{"formula": "Ti-Nb-Pt compound TiNb2Pt", "sg": "P42/mmc", "xc": "r2SCAN meta-GGA", "ω_p [eV]": 3.38, "root-mean-square Fermi velocity [×10⁵ m/s]": 3.46, "ρλ [×10⁻¹⁶ Ω m²]": 16.1, "lowest Drude plasma frequency [eV]": 3.00, "highest plasma frequency ω_p in any direction [eV]": 4.03, "best-axis ρλ [×10⁻¹⁶ Ω m²]": 11.4}
{"formula": "Rb-Au-Pb compound Rb2Au2Pb", "sg": "C2/c", "xc": "r2SCAN meta-GGA", "ω_p [eV]": 1.94, "root-mean-square Fermi velocity [×10⁵ m/s]": 4.87, "ρλ [×10⁻¹⁶ Ω m²]": 66.1, "lowest Drude plasma frequency [eV]": 1.66, "highest plasma frequency ω_p in any direction [eV]": 2.33, "best-axis ρλ [×10⁻¹⁶ Ω m²]": 50.7}
{"formula": "Ta-Nb-Mo compound Ta4Nb2Mo", "sg": "P-1", "xc": "r2SCAN meta-GGA", "ω_p [eV]": 6.38, "root-mean-square Fermi velocity [×10⁵ m/s]": 5.02, "ρλ [×10⁻¹⁶ Ω m²]": 6.74, "lowest Drude plasma frequency [eV]": 6.10, "highest plasma frequency ω_p in any direction [eV]": 6.59, "best-axis ρλ [×10⁻¹⁶ Ω m²]": 6.46}
{"formula": "La-Cu-In compound LaCu2In2", "sg": "I4/mmm", "xc": "r2SCAN meta-GGA", "ω_p [eV]": 5.23, "root-mean-square Fermi velocity [×10⁵ m/s]": 6.46, "ρλ [×10⁻¹⁶ Ω m²]": 12.2, "lowest Drude plasma frequency [eV]": 4.26, "highest plasma frequency ω_p in any direction [eV]": 5.66, "best-axis ρλ [×10⁻¹⁶ Ω m²]": 10.5}